formula; symmetry; method; result
Bi₃LaTi; Pbcm, orthorhombic; r2SCAN+rVV10; electronic density of states N(EF) with SO coupling 0.49 per eV per atom
Al₁₁Mg₁₇Sn; Cm, monoclinic; r²SCAN; electronic density of states N(EF) with SO coupling 0.31 per eV per atom
Nb6WMo; Amm2; r²SCAN; electronic density of states N(EF) with SO coupling 1.03 per eV per atom
Br₆LiPb₂; Pnnm, orthorhombic; r2SCAN+rVV10; electronic density of states N(EF) with SO coupling 0.64 per eV per atom
Al₂NbPt₉; P4/mmm, tetragonal; r²SCAN; "electronic density of states N(EF) with SO coupling 0.40 per eV per atom; cohesive energy Ec including the spin-orbit interaction 5.70 eV per atom"
Ca₂Ga₄Pt₃Sn; P4̄m2, tetragonal; r²SCAN; electronic density of states N(EF) with SO coupling 0.41 per eV per atom
Bi₄LaTh₃; Cmmm, orthorhombic; r2SCAN+rVV10; electronic density of states N(EF) with SO coupling 0.68 per eV per atom
Ba₆BrGa₂I₃; C2/m, monoclinic; r2SCAN+rVV10; electronic density of states N(EF) with SO coupling 0.39 per eV per atom